Calculated properties

Si3Ru2C2N3 [R3m], at 16 GPa
functional: r2SCAN
volume: 8 Å³ per atom

Al2TeSe4 [I4/m, No. 87]
functional: r²SCAN+rVV10
volume: 26 Å³ per atom

HfTa2Ir3Zn6 [Cmm2]
functional: PET-OMat-S (machine-learned potential)
volume: 16 Å³ per atom

YAl3Ge3 [R-3]
functional: r2SCAN
volume: 22 Å³ per atom